r²SCAN run on Li2BaSi (Pmmn) finished: G = 16.3 GPa, E = 41.1 GPa, negative ratio of transverse to axial strain = 0.26, mass per unit volume = 3.01 g/cm3, B = 27.6 GPa, universal elastic anisotropy (AU) = 1.3; vs lab value: density 2.95 g/cm³ (experimental)
r²SCAN run on MgIrZn2 (Fm-3m) finished: Drude plasma frequency = 7.29 eV, √⟨v_F²⟩ = 9.03 ×10⁵ m/s, interconnect figure of merit ρλ = 8.71 ×10⁻¹⁶ Ω m²
HSE06 run on CaSnS2 (001) surface (P4/nmm), 11.4 Å thick layer finished: mean nearest-neighbor separation = 2.718 Å, geometric slab thickness excluding atomic radii = 8.410 Å, smallest interatomic separation = 2.686 Å
r²SCAN+U run on SrNiRu2O8 (C2/m) finished: average electron effective mass = 4.10 m0
r²SCAN run on Sc2C (P-3m1) finished: unit-cell edge length a = 3.329 Å, cell parameter along the c axis = 5.664 Å, mass per unit volume = 3.113 g/cm3, mean nearest-neighbor separation = 2.285 Å, shortest C nearest-neighbour distance = 2.285 Å, longest C bond length in the first coordination shell = 2.285 Å
r²SCAN+U+rVV10 run on AgMnI4 (I-4) finished: saturation magnetisation μ_0M_s = 0.21 T, P(EF) = 100 %
r²SCAN+U run on Cs4LiNp3O12 (I4/mmm) finished: volume per atom = 17.1 Å³/atom
r²SCAN+rVV10 run on amorphous Si35Ba33Al32 oxynitride with 24% N (remark: a learned potential made the glass; this method failed its lab check; its conductivities tend to be low) finished: harmonic (Allen-Feldman) thermal conductivity at 100 K = 0.319 W/(m·K), harmonic (Allen-Feldman) thermal conductivity at 150 K = 0.434 W/(m·K), harmonic (Allen-Feldman) thermal conductivity at 200 K = 0.516 W/(m·K), harmonic (Allen-Feldman) thermal conductivity at 250 K = 0.575 W/(m·K), harmonic (Allen-Feldman) thermal conductivity at 400 K = 0.675 W/(m·K), harmonic (Allen-Feldman) thermal conductivity at 500 K = 0.708 W/(m·K)
r²SCAN with HSE06 band edges run on Cu2ZnSiTe2S2 (C2), Al on Si's site, in the growth that favours it most finished: ΔHf (EF = E_VBM + Eg/2) = 0.17 eV
r²SCAN+U run on Be4NiO5 (Pmn2_1) finished: largest site-resolved magnetic moment = 1.62 μB, saturation magnetisation μ_0M_s = 0.00 T, energy gain of the FM state over the most stable alternative spin configuration = -18 meV per magnetic atom
r²SCAN + SOC run on SnP2O7 (P-1), p-type transport (remark: The holes are so heavy that they may hop rather than move in bands, which the calculation assumes) finished: Seebeck coefficient S at T = 600 K and doping concentration 1e+18 cm⁻³ = 821 μV/K, Seebeck coefficient S at T = 600 K and doping concentration 1e+19 cm⁻³ = 623 μV/K, Seebeck coefficient S at T = 600 K and doping concentration 1e+20 cm⁻³ = 425 μV/K, Seebeck coefficient S at T = 600 K and doping concentration 1e+21 cm⁻³ = 229 μV/K
r²SCAN with HSE06 band edges run on Ga2Si2O7 (P2_1/c), oxygen vacancy defect, Wyckoff position 4e (0.3, 0.51, 0.15), at the chemical potential limit most favorable to the defect (remark: further charges may be stable) finished: charge-state +2 formation energy (EF at the VB maximum) = -4.93 eV, charge-state +1 formation energy (EF at the VB maximum) = -1.39 eV, charge-state 0 formation energy (EF at the VB maximum) = 1.60 eV